Within DFT (r2SCAN), monoclinic RbLiZrS3 (space group P2_1/m, No. 11) is found to have an electron DOS mass m_de of 2.6 m0, an effective density of states in the conduction band at 300 K of 1.1e+20 cm^-3, a spacing of the two lowest CBs of 0.24 eV, an effective hole mass of 1.2 m0, an effective hole mass for density of states calculations of 4.4 m0 and an effective density of states in the valence band at 300 K of 2.3e+20 cm^-3.

Within DFT (r2SCAN), monoclinic Th(SeO3)(SeO4) (space group P2_1/c, No. 14) is found to have an electron DOS mass m_de of 7.4 m0, an effective density of states in the conduction band at 300 K of 5.1e+20 cm^-3, a spacing of the two lowest CBs of 0.00 eV, an effective hole mass of 12 m0, an effective hole mass for density of states calculations of 12 m0 and an effective density of states in the valence band at 300 K of 1.1e+21 cm^-3.

Cs2GeOSeS (space group C2/m) was studied in r2SCAN+rVV10, where its electron DOS mass m_de equals 0.45 m0, its effective density of states in the conduction band at 300 K equals 7.5e+18 cm^-3, its spacing of the two lowest CBs equals 1.16 eV, its effective hole mass equals 1.7 m0, its effective hole mass for density of states calculations equals 2.5 m0 and its effective density of states in the valence band at 300 K equals 9.8e+19 cm^-3.

trigonal CaZnSbH (space group P3m1, No. 156) was studied in DFT (r2SCAN), where its electron DOS mass m_de equals 1.1 m0, its effective density of states in the conduction band at 300 K equals 2.9e+19 cm^-3, its spacing of the two lowest CBs equals 0.68 eV, its effective hole mass equals 0.29 m0, its effective hole mass for density of states calculations equals 0.55 m0 and its effective density of states in the valence band at 300 K equals 1e+19 cm^-3.

Within DFT (r2SCAN), rhombohedral ordered ZnSe0.8S0.2 (space group R3m, No. 160) is found to have an electron DOS mass m_de of 0.15 m0, an effective density of states in the conduction band at 300 K of 1.4e+18 cm^-3, a spacing of the two lowest CBs of 0.96 eV, an effective hole mass of 0.83 m0, an effective hole mass for density of states calculations of 1.6 m0 and an effective density of states in the valence band at 300 K of 5.2e+19 cm^-3.

Within DFT (r2SCAN), orthorhombic Bi2CuScS5 (space group Cmc2_1, No. 36) is found to have an electron DOS mass m_de of 0.42 m0, an effective density of states in the conduction band at 300 K of 6.9e+18 cm^-3, a spacing of the two lowest CBs of 0.22 eV, an effective hole mass of 1.1 m0, an effective hole mass for density of states calculations of 1.9 m0 and an effective density of states in the valence band at 300 K of 6.6e+19 cm^-3.

Dy2Tc2O7 (space group Fd-3m) was studied in DFT (r2SCAN), where its electron DOS mass m_de equals 6.8 m0, its effective density of states in the conduction band at 300 K equals 4.5e+20 cm^-3, its E(next same-spin CB) − E(lowest CB) equals 0.00 eV, its effective hole mass equals 4.3 m0, its effective hole mass for density of states calculations equals 4.3 m0 and its effective density of states in the valence band at 300 K equals 2.2e+20 cm^-3.

monoclinic NaGd3Ti2Sb2O14 (space group C2/m, No. 12) was studied in DFT (r2SCAN), where its electron DOS mass m_de equals 1.8 m0, its effective density of states in the conduction band at 300 K equals 6.3e+19 cm^-3, its E(next same-spin CB) − E(lowest CB) equals 0.25 eV, its spin splitting between the conduction band edges equals 0.00 eV, its effective hole mass equals 1.7 m0 and its effective hole mass for density of states calculations equals 2.0 m0.

Within DFT (r2SCAN), SnP4O12 (space group C2/c) is found to have an electron DOS mass m_de of 0.84 m0, an effective density of states in the conduction band at 300 K of 1.9e+19 cm^-3, a spacing of the two lowest CBs of 0.59 eV, an effective hole mass of 14 m0, an effective hole mass for density of states calculations of 16 m0 and an effective density of states in the valence band at 300 K of 1.6e+21 cm^-3.

Within DFT (r2SCAN), rhombohedral YAu3F12 (space group R-3c, No. 167) is found to have an electron DOS mass m_de of 3.4 m0, an effective density of states in the conduction band at 300 K of 1.6e+20 cm^-3, a spacing of the two lowest CBs of 0.03 eV, an effective hole mass of 12 m0, an effective hole mass for density of states calculations of 15 m0 and an effective density of states in the valence band at 300 K of 1.4e+21 cm^-3.

Within DFT (r2SCAN), monoclinic Ho5Tc2O12 (space group C2/m, No. 12) is found to have an electron DOS mass m_de of 8.4 m0, an effective density of states in the conduction band at 300 K of 6.2e+20 cm^-3, an E(next same-spin CB) − E(lowest CB) of 0.93 eV, an effective hole mass of 4.4 m0, an effective hole mass for density of states calculations of 5.4 m0 and an effective density of states in the valence band at 300 K of 3.1e+20 cm^-3.

orthorhombic Cu2AsO5 (space group Cmcm, No. 63) was studied in DFT (r2SCAN), where its electron DOS mass m_de equals 5.4 m0, its effective density of states in the conduction band at 300 K equals 3.1e+20 cm^-3, its E(next same-spin CB) − E(lowest CB) equals 0.00 eV, its effective hole mass equals 7.4 m0, its effective hole mass for density of states calculations equals 12 m0 and its effective density of states in the valence band at 300 K equals 1e+21 cm^-3.

Within r2SCAN+U, Ra2ScUO6 (space group Fm-3m) is found to have an electron DOS mass m_de of 11 m0, an effective density of states in the conduction band at 300 K of 9.6e+20 cm^-3, an E(next same-spin CB) − E(lowest CB) of 0.00 eV, an effective hole mass for density of states calculations of 31 m0, an effective density of states in the valence band at 300 K of 4.3e+21 cm^-3 and an energy offset ΔE to the next same-spin valence band of 1.16 eV.

Within r2SCAN+rVV10, monoclinic C9H11ClN6O2 (space group P2_1, No. 4) is found to have an electron DOS mass m_de of 7.1 m0, an effective density of states in the conduction band at 300 K of 4.8e+20 cm^-3, a spacing of the two lowest CBs of 0.16 eV, an effective hole mass of 15 m0, an effective hole mass for density of states calculations of 11 m0 and an effective density of states in the valence band at 300 K of 9e+20 cm^-3.

Within r2SCAN+rVV10, trigonal Sr2CdI6 (space group P-31m, No. 162) is found to have an electron DOS mass m_de of 0.58 m0, an effective density of states in the conduction band at 300 K of 1.1e+19 cm^-3, a spacing of the two lowest CBs of 1.85 eV, an effective hole mass of 1.0 m0, an effective hole mass for density of states calculations of 1.3 m0 and an effective density of states in the valence band at 300 K of 3.8e+19 cm^-3.

Ag3NbI2F6 (space group C2/m) was studied in DFT (r2SCAN), where its electron DOS mass m_de equals 8.5 m0, its effective density of states in the conduction band at 300 K equals 6.2e+20 cm^-3, its spacing of the two lowest CBs equals 0.01 eV, its effective hole mass equals 1.1 m0, its effective hole mass for density of states calculations equals 1.4 m0 and its effective density of states in the valence band at 300 K equals 4.4e+19 cm^-3.